Computed values

Task: estimate the DFT-r2SCAN result for Cu3Zr6P8 (R-3m).
Answer: D_calc 5.50 g/cc, energy above the convex hull of competing phases 35 meV atom⁻¹, cohesive energy Ec 5.42 eV per atom and DOS at EF 0.28 per eV per atom

Task: estimate the r²SCAN+rVV10 result for amorphous zirconium titanium oxide (Ti/(Zr+Ti) = 0.15) (remark: a learned potential made the glass).
Answer: material density 5.314 g/cc, Young's modulus E 142.605 GPa, mean cation coordination number 6.505, average bond length 2.108 Å and formation energy E_f -3.610 eV per atom